{"compound": "CdS", "space_group": "P42/mnm", "method": "LDA", "unit cell volume (Z = 4) [Å³]": 198.9}
{"compound": "Hf3NiN", "space_group": "Cmcm, no. 63", "method": "AM05", "volume of the unit cell [Å³]": 301.6, "number of formula units Z": 4}
{"compound": "BaPbTi2O6", "space_group": "P4mm, no. 99", "method": "SevenNet-0 (machine-learned potential)", "unit-cell volume (10 atoms) [Å³]": 133.2, "volume per atom [Å³]": 13.32}
{"compound": "Ga3PAs2", "space_group": "Imm2, no. 44", "method": "GGA-PBE", "unit cell volume [Å³]": 272.6, "number of formula units Z": 2, "volume per atom [Å³]": 22.72}
{"compound": "Mg2Ga2AlVS6Se2", "space_group": "Cm, no. 8", "method": "r²SCAN", "unit cell volume (Z = 2) [Å³]": 647.4, "volume per atom [Å³]": 23.12}
{"compound": "La2Sn", "space_group": "I4/mmm", "method": "r²SCAN", "unit-cell volume (Z = 2) [Å³]": 191.9, "volume per atom [Å³]": 31.99}
{"compound": "TiSb4", "space_group": "Cmmm", "method": "SevenNet-0 (machine-learned potential)", "cell volume V (Z = 2) [Å³]": 257.1}
{"compound": "lutetium nickel borocarbide", "space_group": "I4/mmm, no. 139", "method": "PET-MAD-S 1.6 (machine-learned potential)", "conventional cell volume (Z = 2) [Å³]": 124.7, "volume per atom [Å³]": 10.39}
{"compound": "beta-germanium nitride", "method": "PET-OMAD-S (machine-learned potential)", "volume of the conventional unit cell [Å³]": 173.2, "number of atoms in the cell": 14}
{"compound": "Cd3Pb2Se4Te", "space_group": "R3m, no. 160", "method": "PET-OMAD-S+D3(BJ) (machine-learned potential)", "unit cell volume (hexagonal axes) [Å³]": 962.4, "number of atoms in the cell": 30}
{"compound": "NbNiPt", "space_group": "C2/c, no. 15", "method": "HSEsol", "volume of the unit cell [Å³]": 167.4, "number of atoms in the cell": 12}
{"compound": "CaRhO6Br", "space_group": "P312, no. 149", "method": "MACE-MPA-0+D3(BJ) (machine-learned potential)", "volume of the conventional unit cell (9 atoms) [Å³]": 116.2}
{"compound": "KBi2NbO6", "space_group": "C2/m", "method": "HSE", "unit cell volume [Å³]": 651.8, "number of atoms in the cell": 40}
{"compound": "Rb3AuI2", "space_group": "I4/mmm", "method": "HISS+SOC", "cell volume V [Å³]": 589.2, "number of formula units Z": 2}
{"compound": "LiLaSTe", "space_group": "P3m1", "method": "LDA+SOC", "cell volume V (4 atoms) [Å³]": 110.2, "volume per atom [Å³]": 27.55}
{"compound": "Na2LaYS4", "space_group": "P2/m", "method": "r²SCAN", "volume of the unit cell [Å³]": 193.0, "number of formula units Z": 1}
{"compound": "BaOs2P2", "space_group": "I4/mmm, no. 139", "method": "r2SCAN+rVV10", "unit-cell volume [Å³]": 198.6, "number of formula units Z": 2, "volume per atom [Å³]": 19.86}
{"compound": "FeB-type titanium monosilicide", "space_group": "Pnma, no. 62", "method": "r²SCAN", "volume of the unit cell (Z = 4) [Å³]": 117.9}
{"compound": "NbGeSb", "space_group": "P4/nmm, no. 129", "method": "r²SCAN", "volume of the unit cell [Å³]": 114.8, "number of formula units Z": 2}
{"compound": "VNi5", "space_group": "Cmmm, no. 65", "method": "HISS", "volume of the conventional unit cell (12 atoms) [Å³]": 126.2, "volume per atom [Å³]": 10.51}
{"compound": "Au3NbSe2STe", "space_group": "Cm, no. 8", "method": "HISS", "unit cell volume (16 atoms) [Å³]": 450.9, "volume per atom [Å³]": 28.18}
{"compound": "Mo15Ru", "space_group": "Pm-3m, no. 221", "method": "r²SCAN", "unit cell volume (Z = 1) [Å³]": 249.0}
{"compound": "Pt2GeP2S", "space_group": "P21", "method": "HSE", "unit cell volume (12 atoms) [Å³]": 193.2}
{"compound": "CdMg3Se4", "space_group": "R-3m", "method": "HSE", "volume of the unit cell (hexagonal axes) [Å³]": 506.3, "number of formula units Z": 3, "volume per atom [Å³]": 21.09}